W3Pt (P21/m) was studied in DFT (r2SCAN), where its formation enthalpy equals -0.1 eV/atom.

Na3LiBr4 (Pm-3m) was studied in PET-OMAD-S (machine-learned potential), where its formation enthalpy equals -1.6 eV/atom.

ZrAuAl (F-43m) was studied in DFT (r2SCAN), where its formation enthalpy equals -0.7 eV/atom.

NaIn2 (P63/mmc) was studied in PET-MAD-S 1.6 (machine-learned potential), where its formation enthalpy equals -0.2 eV/atom.

Pb2PdBr6 (P21/c) was studied in r2SCAN+rVV10, where its formation enthalpy equals -0.8 eV/atom.

Ti2Li (P63/mmc) was studied in DFT (PBE) (remark: doubtful: it includes the strain energy of another functional's geometry), where its formation enthalpy equals 0.4 eV/atom.

FeBrF (Cmmm) was studied in r2SCAN+rVV10, where its formation enthalpy equals -1.5 eV/atom.

BaAu2O4 (I41/a) was studied in MACE-MPA-0 (machine-learned potential), where its formation enthalpy equals -1.2 eV/atom.